We ran r²SCAN+U on NiO₆PuY in P3̄1c, no. 163 and found that its E_above_hull is 126 meV/atom and its density ρ is 6.92 g/cm^3.
When CsGdMnS₃ in Cmcm, no. 63 is calculated with r²SCAN+rVV10, the E_above_hull is 0.0 meV/atom, the E_coh is 4.77 eV per atom and the density ρ is 4.41 g/cm^3.
We ran r²SCAN+U on Bi₂CuO₄ in I4cm, no. 108 and found that its E_above_hull is 91 meV/atom, its density ρ is 8.33 g/cm^3 and its heat of formation with spin-orbit effects included is -1.037 eV per atom. Experimentally, Bi2CuO4 (kusachiite, P4/ncc) has a density of 8.5 g/cm³.
When O₁₃P₃V₃Zn in P2₁, no. 4 is calculated with r²SCAN+U, the E_above_hull is 68 meV/atom and the density ρ is 3.58 g/cm^3.
When K₂LaNpO₆ in Fm3̄m, no. 225 is calculated with r2SCAN meta-GGA, the E_above_hull is 26 meV/atom, the E_coh is 5.52 eV per atom, the density ρ is 5.39 g/cm^3 and the heat of formation with spin-orbit effects included is -2.864 eV per atom.
We ran r²SCAN+rVV10 on KGeAsTe3 in P21/m and found that its E_above_hull is 46 meV/atom, its E_coh is 2.95 eV per atom, its density ρ is 4.91 g/cm^3 and its heat of formation with spin-orbit effects included is -0.353 eV per atom.
When FeN₂W in P6₃/mmc, no. 194 is calculated with r2SCAN meta-GGA, the E_above_hull is 0.0 meV/atom, the E_coh is 5.96 eV per atom, the density ρ is 11.32 g/cm^3 and the heat of formation with spin-orbit effects included is -0.387 eV per atom.
When PtIn6Si2O9 in Fm-3m is calculated with r2SCAN meta-GGA, the E_above_hull is 0.0 meV/atom, the E_coh is 5.07 eV per atom, the density ρ is 7.29 g/cm^3 and the heat of formation with spin-orbit effects included is -2.013 eV per atom.
We ran r²SCAN+rVV10 on Br₄HgZr₂ in C2/m, no. 12 and found that its E_above_hull is 81 meV/atom, its E_coh is 3.88 eV per atom, its density ρ is 5.55 g/cm^3 and its heat of formation with spin-orbit effects included is -1.203 eV per atom.
We ran r2SCAN meta-GGA on GeMgO₅Sn in C2/c, no. 15 and found that its E_above_hull is 105 meV/atom, its E_coh is 4.95 eV per atom, its density ρ is 5.16 g/cm^3 and its heat of formation with spin-orbit effects included is -2.062 eV per atom.
When C₁₀H₁₈P₂Pb in C2/c, no. 15 is calculated with r²SCAN+rVV10, the E_above_hull is 129 meV/atom, the E_coh is 4.23 eV per atom, the density ρ is 2.25 g/cm^3 and the heat of formation with spin-orbit effects included is -0.058 eV per atom.
When CsF₆FeRb in I4̄m2, no. 119 is calculated with r²SCAN+U, the E_above_hull is 8 meV/atom and the density ρ is 3.83 g/cm^3.
We ran r²SCAN+rVV10 on Ag₃CsK₂P₂ in R3̄m, no. 166 and found that its E_above_hull is 0.0 meV/atom, its E_coh is 2.82 eV per atom and its density ρ is 4.60 g/cm^3.
We ran r²SCAN+rVV10 on BrDyH₂O₂ in P2₁/m, no. 11 (remark: 4f levels left out) and found that its E_above_hull is 0.0 meV/atom and its density ρ is 6.18 g/cm^3.
When Ag2Ni3Cl8 in C2/m is calculated with r²SCAN+U, the E_above_hull is 26 meV/atom and the density ρ is 4.04 g/cm^3.
We ran r²SCAN+rVV10 on Ba₂PaS₅Zn in Cmc2₁, no. 36 and found that its E_above_hull is 14 meV/atom, its E_coh is 5.13 eV per atom, its density ρ is 5.14 g/cm^3 and its heat of formation with spin-orbit effects included is -1.976 eV per atom.
We ran r²SCAN+rVV10 on Br₈CdIn₃Na₃ in R3̄m, no. 166 and found that its E_above_hull is 48 meV/atom, its E_coh is 2.81 eV per atom and its density ρ is 4.10 g/cm^3.
When HfMg₂O₆Sn in R3, no. 146 is calculated with r2SCAN meta-GGA, the E_above_hull is 26 meV/atom, the E_coh is 5.88 eV per atom, the density ρ is 6.52 g/cm^3 and the heat of formation with spin-orbit effects included is -2.869 eV per atom.
When C15H15I2NO4S2 in P-1 is calculated with r²SCAN+rVV10, the E_above_hull is 325 meV/atom, the E_coh is 4.62 eV per atom, the density ρ is 2.27 g/cm^3 and the heat of formation with spin-orbit effects included is -0.110 eV per atom.
We ran r²SCAN+U+rVV10 on Tl2SrFeBr6 in P-1 and found that its E_above_hull is 64 meV/atom, its density ρ is 5.30 g/cm^3 and its heat of formation with spin-orbit effects included is -1.276 eV per atom.
When CuInSSe in I2₁2₁2₁, no. 24 is calculated with r2SCAN meta-GGA, the E_above_hull is 5 meV/atom, the E_coh is 3.54 eV per atom and the density ρ is 5.26 g/cm^3.
When BaF₆KLiZn in F4̄3m, no. 216 is calculated with r2SCAN meta-GGA, the E_above_hull is 0.0 meV/atom, the E_coh is 4.44 eV per atom and the density ρ is 4.62 g/cm^3.
We ran r²SCAN+U on CoO₆SbSr₂ in C2/m, no. 12 and found that its E_above_hull is 5 meV/atom, its density ρ is 6.06 g/cm^3 and its heat of formation with spin-orbit effects included is -2.284 eV per atom.
We ran r2SCAN meta-GGA on CuNa₅O₂Se in P4/mmm, no. 123 and found that its E_above_hull is 0.0 meV/atom, its E_coh is 3.22 eV per atom and its density ρ is 2.80 g/cm^3.
We ran r²SCAN+rVV10 on CeK₂Li₂Se₄ in C2/m, no. 12 and found that its E_above_hull is 1 meV/atom, its E_coh is 3.88 eV per atom and its density ρ is 3.89 g/cm^3.
We ran r2SCAN meta-GGA on GdSb2O4Cl in P4/mmm and found that its E_above_hull is 44 meV/atom, its E_coh is 4.88 eV per atom, its density ρ is 6.52 g/cm^3 and its heat of formation with spin-orbit effects included is -2.143 eV per atom.
We ran r²SCAN+rVV10 on C14H14MnN4O4 in Iba2 and found that its E_above_hull is 244 meV/atom, its E_coh is 4.97 eV per atom and its density ρ is 1.73 g/cm^3.
We ran r²SCAN+U on Br₅Cs₂FU in Cm, no. 8 and found that its E_above_hull is 23 meV/atom and its density ρ is 4.43 g/cm^3.
When Ag2SiTe3 in Cmc21 is calculated with r²SCAN+rVV10, the E_above_hull is 22 meV/atom, the E_coh is 3.17 eV per atom, the density ρ is 5.80 g/cm^3 and the heat of formation with spin-orbit effects included is -0.054 eV per atom.
When AlSe in P63mc is calculated with r²SCAN+rVV10, the E_above_hull is 11 meV/atom, the E_coh is 4.04 eV per atom and the density ρ is 3.52 g/cm^3.
When Li2MnS2 in Ibam is calculated with r2SCAN meta-GGA, the E_above_hull is 65 meV/atom, the E_coh is 3.75 eV per atom and the density ρ is 2.53 g/cm^3.
When NdSm3S6 in P21/m is calculated with r²SCAN+rVV10 (remark: 4f levels left out), the E_above_hull is 30 meV/atom and the density ρ is 5.30 g/cm^3.